Simulation summary

Formula	Symmetry	Functional	Unit cell volume [Å³]	Number of formula units Z
monoclinic As₃MoTa	C2/m	PBE	366.5	4